Within the study of a defect (r2SCAN+rVV10, against HSE06's band edges, with one trapped carrier's self-interaction removed), Zn replacing Al (Zn_{Al}) in Al1 Mg1 Sb1 Te1 in Pc is found to have an E_form (mid-gap Fermi level, growth conditions favoring the defect) of -0.02 eV.
Within the study of a defect (r2SCAN+rVV10, against HSE06's band edges), Cl on Se's site in Y4As2Se3 in P-3m1 is found to have an E_form (mid-gap Fermi level, growth conditions favoring the defect) of -0.78 eV.